DFT results

Task: estimate the r2SCAN+rVV10 result for a film of orthorhombic CuTe(001) on rutile-type IrO2(110).
Answer: work of separation 0.56 J/m², shortest distance across 2.38 Å and contact potential -1.39 eV